Computed values

Q: What does PBE give for Tm3Fe4Si4 (Immm)?
A: The unit cell volume (Z = 2) is 349.1 Å³.

Q: What does r2SCAN give for Ba₃Bi₂ (P3̄m1)?
A: The volume of the unit cell is 235.0 Å³, the number of formula units Z is 1 and the volume per atom is 47.01 Å³.

Task: estimate the PBEsol+D3 result for Sr₂GeO₂S₂ (C2/m).
Answer: volume of the unit cell 251.8 Å³ and number of formula units Z 2

Q: What does r2SCAN give for NaLi₃ZrSe₂S₂ (Cmm2)?
A: The volume of the conventional unit cell (Z = 2) is 467.5 Å³.

Q: What does PBE give for Sn3Ge4S7 (C2/m)?
A: The cell volume V (28 atoms) is 619.8 Å³.

Task: estimate the r²SCAN+rVV10 result for KRhTe₂ (P3̄m1).
Answer: conventional cell volume (4 atoms) 111.0 Å³

Task: estimate the PET-MAD-S 1.6+D3(BJ) (machine-learned potential) result for BiSbSe2Te (P2/m).
Answer: unit cell volume 297.0 Å³, number of formula units Z 2 and volume per atom 29.70 Å³

Task: estimate the r2SCAN result for Sc₄PtZn₃ (Pmmm).
Answer: unit cell volume 145.5 Å³, number of formula units Z 1 and volume per atom 18.19 Å³

Task: estimate the PBEsol result for V₄CoGe₃ (P3̄1m).
Answer: unit cell volume (16 atoms) 212.0 Å³

Task: estimate the r2SCAN result for CeZr₂O₆ (P4₂/nmc).
Answer: cell volume 214.9 Å³ and number of atoms in the cell 18

Task: estimate the PET-OMat-S (machine-learned potential) result for CuCd₂Zn₃O₆ (P3m1).
Answer: unit-cell volume (12 atoms) 164.6 Å³

Q: What does r2SCAN give for CsNa₂GaF₆ (R3)?
A: The unit cell volume (hexagonal axes, Z = 3) is 467.1 Å³ and the volume per atom is 15.57 Å³.